DFT results

Task: estimate the r2SCAN result for InZn2AgTe4 in I-42m.
Answer: frequency of the softest of the zone-centre optic and cell-doubling modes calculated with r2SCAN 33 1/cm